First-principles data

Compound; Space group; Functional; Remark; Enthalpy of formation [eV atom⁻¹]; experiment
FrSc5S8; C2/m; DFT-r2SCAN; -; -2.16; -
PtAuAs2; P-3m1; WC; -; -0.09; -
KGaSnSe4; I222; DFT-HSE06; -; -0.82; -
K2NaGaP2; Ibam; DFT-r2SCAN; -; -0.60; -
Re2Te3S; P-1; r²SCAN+rVV10; -; -0.27; -
beta-lanthanum disulfide; -; DFT-r2SCAN; -; -2.15; LaS2 (phase not stated): formation enthalpy = -156.7 kcal/mol (298 K)
strontium gallate; P2_1; vdW-DF2; -; -2.45; -
PbGeO4; P-42_1m; BLYP; -; -1.13; -
MgIn6Cl8; R-3; r²SCAN+rVV10; -; -1.23; -
Li17Zn15N16; Cmm2; DFT-r2SCAN; -; -0.37; -
Fe3ScO6; C2/c; DFT-HSE06; -; -2.20; -
Pd3Al; I4/mmm; rSCAN; doubtful: it includes the strain energy of another functional's geometry; -0.62; -
iron(II,III) oxide; P2/m; r²SCAN+U; -; -1.64; Fe3O4 (Fd-3m): formation enthalpy = -1113 kJ/mol
Cs3LaCl6; C2/c; r²SCAN+rVV10; -; -2.57; -
K2YbCdAs2; P-4m2; r²SCAN+rVV10; -; -0.86; -
Ru2PtAl3; P4/mmm; rSCAN; doubtful: it includes the strain energy of another functional's geometry; -0.87; -
Cs2Ag2BaCl6; C2/m; r²SCAN+rVV10; -; -1.84; -
Pd2CuIn; P4/mmm; DFT-PBEsol; -; -0.41; -
HRhS2; Pmn2_1; RPA@r²SCAN; -; -0.44; -
SrLa2SnO6; R-3; PBEsol+D3; -; -2.91; -
K2PdP2S6; Pnma; r²SCAN+rVV10; -; -0.81; -
La2Rh3Bi2; I2_13; r²SCAN+rVV10; -; -0.77; -
MgCu4S3Te2; R3m; MACE-MPA-0 (machine-learned potential); -; -0.22; -
Cu2BeSnS4; I-4; r²SCAN+rVV10; -; -0.63; -